Calculated properties

| formula | symmetry | method | result |
|---|---|---|---|
| LiScV2O7 | C2 | PBE+U | unit cell volume 296.8 Å³; number of atoms in the cell 22 |
| Ba2ZnAsSb | P2_1/m | MACE-MPA-0 (machine-learned potential) | unit cell volume 359.1 Å³; number of formula units Z 2 |
| CsZnInF6 | P312 | AM05 | unit cell volume (Z = 1) 175.9 Å³ |
| GeSi3O8 | Cmmm | MACE-MPA-0 (machine-learned potential) | unit cell volume 203.7 Å³; number of formula units Z 2 |
| LiRhAl2 | P-3m1 | DFT (r2SCAN) | unit cell volume 120.4 Å³; number of formula units Z 2; volume per atom 15.05 Å³ |
| WZrSi2 | Pmc2_1 | DFT (r2SCAN) | unit cell volume 125.4 Å³; number of atoms in the cell 8 |
| ScB4 | P4/mbm | DFT (r2SCAN) | unit cell volume 187.6 Å³; number of atoms in the cell 20 |
| Pt2CuGa | P4/mmm | DFT (r2SCAN) | unit cell volume (4 atoms) 55.84 Å³ |
| Zn2SnGeO6 | R3 | SevenNet-l3i5 (machine-learned potential) | unit cell volume (hexagonal axes, 30 atoms) 325.6 Å³ |
| LaInS3 | Pnma | DFT (r2SCAN) | unit cell volume 472.2 Å³; number of atoms in the cell 20; volume per atom 23.61 Å³ |
| Mn5Al2Ge | I4/mmm | DFT (r2SCAN) | unit cell volume 220.0 Å³; number of atoms in the cell 16 |
| PbWO3 | Pm-3m | DFT (LDA) | unit cell volume (Z = 1) 62.38 Å³; volume per atom 12.48 Å³ |
| GdAgOSe | P4/nmm | DFT (r2SCAN) | unit cell volume 149.0 Å³; number of atoms in the cell 8 |
| C15 TaV2 | Fd-3m | DFT (PBE) | unit cell volume (Z = 8) 362.9 Å³ |
| Ca2MnI6 | P-31m | rev-vdW-DF2 | unit cell volume 339.7 Å³; number of formula units Z 1 |
| Pt6ZnGa | Cmmm | SCAN+rVV10 | unit cell volume 230.8 Å³; number of formula units Z 2 |
| CoScZrO5 | P2_1/c | r²SCAN+U | unit cell volume (32 atoms) 340.8 Å³ |
| BaCdAu2Ag | F222 | vdW-DF-C09 | unit cell volume (Z = 4) 482.8 Å³ |
| LaNi3P2 | P6/mmm | DFT (r2SCAN) | unit cell volume (6 atoms) 86.94 Å³ |
| Hg4Zn4S3Te5 | P3m1 | Stillinger-Weber (force field) | unit cell volume 433.9 Å³; number of atoms in the cell 16 |
| NbAs | P6_3/mmc | WC | unit cell volume 68.68 Å³; number of formula units Z 2; volume per atom 17.17 Å³ |
| CdHfN2 | R-3m | DFT (PBEsol) | unit cell volume (hexagonal axes) 149.5 Å³; number of formula units Z 3 |
| ScPb2NbO6 | Amm2 | DFT (PBEsol) | unit cell volume (20 atoms) 274.3 Å³; volume per atom 13.72 Å³ |
| Sc4HfPd5 | P4/mmm | DFT (r2SCAN) | unit cell volume (10 atoms) 180.0 Å³ |